First-principles data

| Compound | Space group | Theory | Result |
|---|---|---|---|
| Sn$_2$CdPb$_5$Te$_8$ | Cm | PET-OMat-S (machine-learned potential) | conventional cell volume (Z = 2) 1088 Å³ |
| ZnLi$_4$N$_2$ | R$\bar{3}$m | r²SCAN | unit-cell volume (hexagonal axes) 214.4 Å³; number of formula units Z 3; volume per atom 10.21 Å³ |
| IrCu$_2$ | Cmcm | r²SCAN | cell volume (Z = 4) 151.6 Å³ |
| RbCuC$_2$O$_6$ | R$\bar{3}$ | r²SCAN | unit cell volume (hexagonal axes, 30 atoms) 382.8 Å³ |
| CuBr | R3m | rev-vdW-DF2 | volume of the conventional unit cell (hexagonal axes) 400.7 Å³; number of atoms in the cell 18 |
| TiSiC$_2$ | P3m1 | r²SCAN | unit cell volume (Z = 4) 187.4 Å³; volume per atom 11.71 Å³ |
| GaV$_4$S$_8$ | F$\bar{4}$3m | CHGNet 0.3.0 (machine-learned potential) | conventional cell volume 917.4 Å³; number of atoms in the cell 52 |
| VCu$_3$S$_2$Te$_2$ | Cmm2 | GGA-PBEsol | unit cell volume 344.1 Å³; number of formula units Z 2; volume per atom 21.51 Å³ |
| Y$_2$Se$_3$ | Ia$\bar{3}$ | GGA-PBEsol | unit-cell volume (Z = 16) 2244 Å³ |
| LaRu2Ge2 | I4/mmm | PET-OMat-S (machine-learned potential) | unit cell volume (10 atoms) 190.8 Å³ |
| B2 MgLa | Pm-3m | PET-OMat-S (machine-learned potential) | cell volume V 62.53 Å³; number of atoms in the cell 2; volume per atom 31.27 Å³ |
| TaFeMn$_2$O$_6$ | R$\bar{3}$ | r²SCAN | volume of the conventional unit cell (hexagonal axes) 666.6 Å³; number of formula units Z 6 |
| PdPtAgSb | F-43m | r²SCAN | unit cell volume (16 atoms) 276.2 Å³ |
| zinc-blende CdTe | F-43m | GGA-PBEsol | volume of the unit cell (Z = 4) 273.8 Å³ |
| Al$_2$Zn$_3$O$_6$ | R3m | r²SCAN | unit cell volume (hexagonal axes) 344.6 Å³; number of atoms in the cell 33; volume per atom 10.44 Å³ |
| TaSiC$_2$ | Pm | r²SCAN | volume of the unit cell 245.2 Å³; number of formula units Z 5 |
| Ca$_3$BAsO$_3$ | P6$_3$/mmc | PET-OMAD-S+D3(BJ) (machine-learned potential) | conventional cell volume 254.9 Å³; number of formula units Z 2; volume per atom 15.93 Å³ |
| TiHfO$_4$ | I4$_1$/amd | GGA-PBEsol | cell volume V (24 atoms) 289.1 Å³ |
| Cs2AuI3Br2 | P-1 | HSE | unit cell volume 375.8 Å³; number of atoms in the cell 8; volume per atom 46.98 Å³ |
| tetragonal PbBaO$_3$ | - | MACE-MPA-0 (machine-learned potential) | unit cell volume 328.2 Å³; number of atoms in the cell 20 |
| Al$_3$Cu$_2$Sc | P6/mmm | PET-OMat-S (machine-learned potential) | unit-cell volume (Z = 1) 95.60 Å³ |
| TlCsSe$_2$ | I4/mcm | PET-MAD-S 1.6 (machine-learned potential) | unit cell volume 557.2 Å³; number of atoms in the cell 16; volume per atom 34.82 Å³ |
| TiNa$_2$Br$_6$ | R3 | r²SCAN+rVV10 | volume of the unit cell (hexagonal axes, 27 atoms) 776.5 Å³ |
| Al$_2$Fe$_2$Se$_5$ | P$\bar{3}$m1 | r²SCAN+rVV10 | cell volume V (Z = 1) 197.7 Å³ |